Computed values

When Ga2AlAsTe2S (Cm) is calculated with DFT (r2SCAN), the volume is 27 Å³/atom. We ran r2SCAN + SOC on CsKSnSe2S (C2/m) and found that its valence spin splitting is 0.00 meV, its valence spin splitting coefficient α is 0.00 eV Å, its conduction spin splitting is 0.00 meV and its conduction spin splitting coefficient α is 0.00 eV Å.